Simulation summary

## Ag2AuAsS4 (space group I-4), holes
r²SCAN with spin–orbit coupling results
remark: The undoped crystal's own electrons and holes change the coefficient by 10 μV/K or more up to 10¹⁸ per cm³ at 300 K, up to 10¹⁹ at 600 K and up to 10²⁰ at 900 K, and the second set's often at heavier doping and lower temperature too. Those values, of which some even have their sign reversed, hang on the gap, and on giving electrons and holes the same relaxation time. r2SCAN usually makes a gap too narrow. HSE06 gives these bands a gap of 0.83 eV
highest power factor over relaxation time (300 K): 33 ×10¹⁰ W/(m K² s)
highest power factor over relaxation time (600 K): 59 ×10¹⁰ W/(m K² s)
highest power factor over relaxation time (900 K): 67 ×10¹⁰ W/(m K² s)

## SbTeI (space group C2/m), holes
r²SCAN with spin–orbit coupling results
remark: The undoped crystal's own electrons and holes change the coefficient by 10 μV/K or more up to 10¹⁹ per cm³ at 900 K, and the second set's often at heavier doping and lower temperature too. Those values hang on the gap, and on giving electrons and holes the same relaxation time. r2SCAN usually makes a gap too narrow. HSE06 gives these bands a gap of 1.04 eV
highest power factor over relaxation time (300 K): 8.1 ×10¹⁰ W/(m K² s)
highest power factor over relaxation time (600 K): 24 ×10¹⁰ W/(m K² s)
highest power factor over relaxation time (900 K): 43 ×10¹⁰ W/(m K² s)

## hexagonal GaSrPO (space group P63mc, hexagonal), electrons
r²SCAN with spin–orbit coupling results
highest power factor over relaxation time (300 K): 25 ×10¹⁰ W/(m K² s)
highest power factor over relaxation time (600 K): 69 ×10¹⁰ W/(m K² s)
highest power factor over relaxation time (900 K): 120 ×10¹⁰ W/(m K² s)

## orthorhombic V2SrO6 (space group Pnma, orthorhombic), holes
HSE06 with spin–orbit coupling results
remark: The holes are so heavy that they may hop rather than move in bands, which the calculation assumes
highest power factor over relaxation time (600 K): 15 ×10¹⁰ W/(m K² s)
highest power factor over relaxation time (900 K): 17 ×10¹⁰ W/(m K² s)

## monoclinic SnZnCu2TeSe3 (space group Cm, monoclinic), electrons
HSE06 with spin–orbit coupling results
highest power factor over relaxation time (300 K): 2.8 ×10¹⁰ W/(m K² s)
highest power factor over relaxation time (600 K): 9.9 ×10¹⁰ W/(m K² s)
highest power factor over relaxation time (900 K): 20 ×10¹⁰ W/(m K² s)

## BiInTe2 (space group R3m), electrons
r²SCAN with spin–orbit coupling results
remark: The undoped crystal's own electrons and holes change the coefficient by 10 μV/K or more up to 10²⁰ per cm³ at 300 K, up to 10²⁰ at 600 K and up to 10²⁰ at 900 K, and the second set's often at heavier doping and lower temperature too. Those values, of which some even have their sign reversed, hang on the overlap, and on giving electrons and holes the same relaxation time. r2SCAN can close a real gap. HSE06 gives these bands no gap
highest power factor over relaxation time (300 K): 17 ×10¹⁰ W/(m K² s)
highest power factor over relaxation time (600 K): 54 ×10¹⁰ W/(m K² s)
highest power factor over relaxation time (900 K): 80 ×10¹⁰ W/(m K² s)

## pabstite (SnBaSi3O9), electrons
HSE06 with spin–orbit coupling results
highest power factor over relaxation time (300 K): 3.0 ×10¹⁰ W/(m K² s)
highest power factor over relaxation time (600 K): 8.0 ×10¹⁰ W/(m K² s)
highest power factor over relaxation time (900 K): 15 ×10¹⁰ W/(m K² s)

## cubic TbNaCs2Cl6 (space group Fm-3m, cubic), holes
HSE06 results
highest power factor over relaxation time (300 K): 28 ×10¹⁰ W/(m K² s)
highest power factor over relaxation time (600 K): 45 ×10¹⁰ W/(m K² s)
highest power factor over relaxation time (900 K): 52 ×10¹⁰ W/(m K² s)

## trigonal Mg2CaN2 (space group P-3m1, trigonal), holes
r²SCAN with spin–orbit coupling results
highest power factor over relaxation time (300 K): 21 ×10¹⁰ W/(m K² s)
highest power factor over relaxation time (600 K): 55 ×10¹⁰ W/(m K² s)
highest power factor over relaxation time (900 K): 85 ×10¹⁰ W/(m K² s)

## Ruddlesden–Popper SnCs2I2Cl2 (space group I4/mmm, tetragonal), holes
HSE06 with spin–orbit coupling results
highest power factor over relaxation time (300 K): 5.8 ×10¹⁰ W/(m K² s)
highest power factor over relaxation time (600 K): 11 ×10¹⁰ W/(m K² s)
highest power factor over relaxation time (900 K): 14 ×10¹⁰ W/(m K² s)

## PtSeS (space group P3m1), holes
r²SCAN with spin–orbit coupling results
remark: The undoped crystal's own electrons and holes change the coefficient by 10 μV/K or more up to 10¹⁸ per cm³ at 300 K, up to 10¹⁹ at 600 K and up to 10²⁰ at 900 K, and the second set's often at heavier doping and lower temperature too. Those values, of which some even have their sign reversed, hang on the gap, and on giving electrons and holes the same relaxation time. r2SCAN usually makes a gap too narrow. HSE06 gives these bands a gap of 0.58 eV
highest power factor over relaxation time (300 K): 11 ×10¹⁰ W/(m K² s)
highest power factor over relaxation time (600 K): 33 ×10¹⁰ W/(m K² s)
highest power factor over relaxation time (900 K): 61 ×10¹⁰ W/(m K² s)

## rhombohedral NaBS2 (space group R-3c, rhombohedral), holes
r²SCAN with spin–orbit coupling results
highest power factor over relaxation time (300 K): 7.2 ×10¹⁰ W/(m K² s)
highest power factor over relaxation time (600 K): 20 ×10¹⁰ W/(m K² s)
highest power factor over relaxation time (900 K): 29 ×10¹⁰ W/(m K² s)